PET-OMat-S (machine-learned potential) run on yavapaiite-type MoBaP2O8 finished: volume of the conventional unit cell = 358.1 Å³, number of atoms in the cell = 24
EAM (force field) run on ordered W0.6Mo0.4 [Fmmm] finished: volume of the conventional unit cell (20 atoms) = 315.9 Å³
r2SCAN meta-GGA run on Cd3BiI3 [Pm] finished: cell volume V (Z = 1) = 302.1 Å³
HSE06 hybrid DFT run on CuBa2O2F [R-3m] finished: unit-cell volume (hexagonal axes, 18 atoms) = 393.2 Å³, volume per atom = 21.84 Å³
r2SCAN+rVV10 run on PtHfIrO6 [Pmn21] finished: volume of the unit cell (Z = 8) = 805.7 Å³
PET-MAD-S 1.6 (machine-learned potential) run on WTiO5 [I4mm] finished: unit cell volume = 241.1 Å³, number of atoms in the cell = 14
r2SCAN+rVV10 run on Ba3B6O11F2 [P21] finished: unit-cell volume (44 atoms) = 525.8 Å³
r2SCAN+rVV10 run on Ge2SiC [P-6m2] finished: unit-cell volume = 82.16 Å³, number of formula units Z = 1
HSE06 hybrid DFT run on BiB3O6 [C2221] finished: unit cell volume = 499.6 Å³, number of formula units Z = 4
MACE-MPA-0 (machine-learned potential) run on WMo2 [P-3m1] finished: cell volume V = 47.40 Å³, number of formula units Z = 1, volume per atom = 15.80 Å³
r2SCAN meta-GGA run on Zn6AgAu8 [R-3] finished: unit cell volume (hexagonal axes) = 777.2 Å³, number of formula units Z = 3, volume per atom = 17.27 Å³
r2SCAN+D3(BJ) run on ordered In0.25Ga0.75Se [P3m1] finished: unit-cell volume = 205.0 Å³, number of atoms in the cell = 8, volume per atom = 25.62 Å³
PET-OMat-S (machine-learned potential) run on SnMgCs2P2 [P-4m2] finished: conventional cell volume (6 atoms) = 273.6 Å³, volume per atom = 45.61 Å³
HSE06 hybrid DFT run on ZnYPO [P4/nmm] finished: conventional cell volume = 131.2 Å³, number of formula units Z = 2, volume per atom = 16.40 Å³
DFT (PBE) run on Ru2ScKO6 [Amm2] finished: unit cell volume (Z = 2) = 244.2 Å³
r2SCAN meta-GGA run on PdSbAs [Pmn21] finished: volume of the conventional unit cell (6 atoms) = 127.9 Å³, volume per atom = 21.32 Å³
r2SCAN meta-GGA run on Ti3Mg2O2N3 [I4/mmm] finished: unit cell volume = 189.6 Å³, number of atoms in the cell = 20, volume per atom = 9.480 Å³
r2SCAN meta-GGA run on YPtZnGe2 [I-4m2] finished: volume of the conventional unit cell = 179.7 Å³, number of formula units Z = 2
DFT (PBEsol) run on Al3Cu [P-3m1] finished: unit cell volume (4 atoms) = 59.31 Å³, volume per atom = 14.83 Å³
DFT (PBEsol) run on Si3GeSn2 [Imm2] finished: volume of the conventional unit cell (12 atoms) = 297.3 Å³
HSE06 hybrid DFT run on Ga3N2P [I-4m2] finished: volume of the unit cell = 167.6 Å³, number of formula units Z = 2
HSE06 hybrid DFT run on Sr2CaB2O6 [C2/c] finished: conventional cell volume (44 atoms) = 575.1 Å³
DFT (PBE) run on B2 CsBr finished: unit cell volume (Z = 1) = 82.66 Å³
r2SCAN meta-GGA run on PbZnCuAgTe4 [I-4] finished: unit-cell volume = 499.1 Å³, number of formula units Z = 2, volume per atom = 31.20 Å³